Computed values

PbZnVO4(OH) in Pnma / HSE06 / clamped-ion dielectric permittivity ε(∞) 4.31 / optical refractive index 2.08 / double refraction 0.077 / reflectance R (hν < E_g) 0.122 / high-frequency polarizability α_∞ 13.5 Å³ per formula unit; vs expt.: size of the birefringence 0.165 (descloizite)
K2TeO3 in P-3 / HSE06 / clamped-ion dielectric permittivity ε(∞) 2.63 / optical refractive index 1.62 / double refraction 0.057 / reflectance R (hν < E_g) 0.056 / high-frequency polarizability α_∞ 10.1 Å³ per formula unit
Y₂CaO₄ in Fd3̄m, no. 227 / r2SCAN / clamped-ion dielectric permittivity ε(∞) 3.47 / ε_ion 9.11 / optical refractive index 1.86 / double refraction 0.000 / reflectance R (hν < E_g) 0.091 / high-frequency polarizability α_∞ 11.9 Å³ per formula unit
Cs₃B₆H₁₂S₄Br in P6₃mc, no. 186 / HSE06 / clamped-ion dielectric permittivity ε(∞) 2.89 / optical refractive index 1.70 / double refraction 0.003 / reflectance R (hν < E_g) 0.067 / high-frequency polarizability α_∞ 38.4 Å³ per formula unit
NaZn(CO₃)(OH) in Pc, no. 7 / HSE06 / clamped-ion dielectric permittivity ε(∞) 2.49 / optical refractive index 1.58 / double refraction 0.104 / reflectance R (hν < E_g) 0.050 / high-frequency polarizability α_∞ 6.65 Å³ per formula unit
UCu₂Ba₂Se₅ in C2/m, no. 12 / r²SCAN+rVV10 and PBEsol+U / clamped-ion dielectric permittivity ε(∞) 8.54 / optical refractive index 2.92 / double refraction 0.303 / reflectance R (hν < E_g) 0.240 / high-frequency polarizability α_∞ 44.1 Å³ per formula unit
Ga₂Ba₃Ge₄O₁₄ in P321, no. 150 / HSE06 / clamped-ion dielectric permittivity ε(∞) 3.27 / optical refractive index 1.81 / double refraction 0.003 / reflectance R (hν < E_g) 0.083 / high-frequency polarizability α_∞ 33.2 Å³ per formula unit
calcium metagermanate (CaGeO₃) in P1̄, no. 2 / r2SCAN / clamped-ion dielectric permittivity ε(∞) 3.10 / lowest optical phonon frequency 63 cm-1 / frequency of the highest optical mode at the Γ point (LO–TO splitting included) 859 cm-1 / 1/ε_∞ − 1/ε_0 0.225